First-principles data

With r2SCAN+rVV10, we obtain for Si2 Sn1 Te3 Y6 (C2/m, no. 12) a formation energy relative to the convex hull of 25 meV per atom, a cohesive energy of 5.19 eV per atom, a total density of states (TDOS) at EF of 0.14 per eV per atom, a band value of the electronic specific heat coefficient of 4.1 mJ/(mol K²), a ρ of 5.37 g/cm3 and an E_form (SOC) of -1.294 eV per atom.